crystal; symmetry; case; functional; result
RuCo3CuAl3; P4mm; gallium-for-aluminum substitution (next to 8 Al, 4 Co, 1 Cu and 1 Ru), site fraction 1/12; HSE12s; "density of states within about 0.4 eV of the Fermi level 0.274 states/eV per atom; spin polarisation near the Fermi level -18.27 %; net spin moment of the cell 21.47 μB; largest spin moment on one atom 2.383 μB"
Ni8AuInSn2; P3m1; at 4 GPa; r2SCAN+SOC; density of states within about 0.4 eV of the Fermi level 0.784 states/eV per atom
Sc5Ga3; C2/m; -; SCAN+rVV10; density of states within about 0.4 eV of the Fermi level 0.856 states/eV per atom
Sc2Re2BC2; P1; -; r2SCAN+SOC; density of states within about 0.4 eV of the Fermi level 0.376 states/eV per atom
Cu6Hf2TaAs6; P-31m; -; rev-vdW-DF2; density of states within about 0.4 eV of the Fermi level 0.365 states/eV per atom
MgHf2Pd9; P4/mmm; lithium-for-palladium substitution (site 2 of 4), site fraction 1/18; DFT-HSE06; density of states within about 0.4 eV of the Fermi level 0.192 states/eV per atom
Nb2W2S3Se5; Pm; neutral sulfur-on-selenium antisite (site 5 of 5), supercell size: 24 atoms; r2SCAN+D3(BJ); density of states within about 0.4 eV of the Fermi level 0.397 states/eV per atom
Hf7C3; R-3m; -; DFT-PBEsol; density of states within about 0.4 eV of the Fermi level 0.588 states/eV per atom
Hf3S4Te2; P-3m1; neutral H interstitial, 36-atom cell; HISS; density of states within about 0.4 eV of the Fermi level 0.162 states/eV per atom
Ca4Zn3Cu3Al2; Pm; -; DFT-HSE06; density of states within about 0.4 eV of the Fermi level 0.379 states/eV per atom
Nb2WVS8; Pmm2; -; HSE06+D3(BJ); "density of states within about 0.4 eV of the Fermi level 0.139 states/eV per atom; largest spin moment on one atom 1.414 μB"
Zr3SSe3Te2; P3m1; arsenic-for-tellurium substitution (site 1 of 2), site fraction 1/8; r2SCAN+SOC; density of states within about 0.4 eV of the Fermi level 0.195 states/eV per atom
TaNi3AlGa; Pmma; -; SG4; density of states within about 0.4 eV of the Fermi level 0.675 states/eV per atom
Sr2Pt3NiAl4; P-4m2; neutral aluminum-on-strontium antisite, supercell size: 30 atoms; DFT-PBEsol; density of states within about 0.4 eV of the Fermi level 0.529 states/eV per atom
CoPt2; I4_1/amd; FM state; DFT-r2SCAN; "density of states within about 0.4 eV of the Fermi level 0.896 states/eV per atom; spin polarisation near the Fermi level -49.42 %; largest spin moment on one atom 2.256 μB"
In4N2PAs; P3m1; neutral N vacancy (site 2 of 2), 32-atom cell; DFT-HSE06; density of states within about 0.4 eV of the Fermi level 0.124 states/eV per atom